Simulation summary

| Compound | Symmetry | observed | Theory | Result |
|---|---|---|---|---|
| 4H-CdBr₂ | - | CdBr2 (R-3m): refractive index 2.027 (at 589 nm, middle principal value) | r2SCAN | refractive index n⊥ for polarisation normal to c 2.014; refractive index for polarisation parallel to the c-axis 1.858 |
| MgZrWO₆ | P4₂nm | - | r2SCAN | refractive index n⊥ for polarisation normal to c 2.180; refractive index for polarisation parallel to the c-axis 2.252 |
| AgBi2SbS6 | R3 | - | r2SCAN | refractive index n⊥ for polarisation normal to c 3.367; refractive index for polarisation parallel to the c-axis 3.182 |
| CuAl₃Se₅ | P1 | - | r2SCAN | refractive index for light polarized at θ = 45° from z and φ = −52° from x 2.458; refractive index for light polarized at θ = 78° from z and φ = −154° from x 2.471; refractive index for light polarized at θ = 47° from z and φ = 105° from x 2.486 |
| MgCdGe₂As₄ | I-4 | - | r2SCAN | refractive index n⊥ for polarisation normal to c 3.386; refractive index for polarisation parallel to the c-axis 3.477 |
| SiSeS | Ima2 | - | r2SCAN | n (E ∥ a) 2.316; refractive index nb (E ∥ b) 1.928; refractive index for polarisation parallel to the c-axis 1.972 |
| Zn2TeSe | Cm | - | r2SCAN and r2SCAN+rVV10 | refractive index for light polarized at θ = 4° from z and φ = 0° from x 2.678; refractive index nb (E ∥ b) 2.684; refractive index for light polarized at θ = 86° from z and φ = 180° from x 2.685 |
| chalcopyrite LiGaTe₂ | - | - | r2SCAN and r2SCAN+rVV10 | refractive index n⊥ for polarisation normal to c 2.547; refractive index for polarisation parallel to the c-axis 2.648 |
| WMo₂Se₆ | P3m1 | - | r2SCAN and r2SCAN+rVV10 | refractive index n⊥ for polarisation normal to c 3.867; refractive index for polarisation parallel to the c-axis 2.388 |
| Ti₂Pt₂InSb | I-42d | - | r2SCAN | refractive index n⊥ for polarisation normal to c 4.377; refractive index for polarisation parallel to the c-axis 4.376 |
| NaGe₃P₃ | Pmc2₁ | - | r2SCAN | n (E ∥ a) 3.169; refractive index nb (E ∥ b) 2.577; refractive index for polarisation parallel to the c-axis 2.920 |
| Ge₄SiS₆ | Cc | - | r2SCAN and r2SCAN+rVV10 | refractive index for light polarized at θ = 82° from z and φ = 180° from x 2.623; refractive index nb (E ∥ b) 2.743; refractive index for light polarized at θ = 8° from z and φ = 0° from x 2.811 |
| SrV₂F₁₂ | P-4m2 | - | r2SCAN and r2SCAN+rVV10 | refractive index n⊥ for polarisation normal to c 1.527; refractive index for polarisation parallel to the c-axis 1.514 |
| Rb2Bi2(SeO3)3F2 | Cm | - | r2SCAN | refractive index for light polarized at θ = 63° from z and φ = 180° from x 1.813; refractive index for light polarized at θ = 27° from z and φ = 0° from x 1.906; refractive index nb (E ∥ b) 1.938 |
| V₂WO₈ | Cm | - | r2SCAN | refractive index for light polarized at θ = 4° from z and φ = 180° from x 1.988; refractive index nb (E ∥ b) 2.422; refractive index for light polarized at θ = 86° from z and φ = 0° from x 2.512 |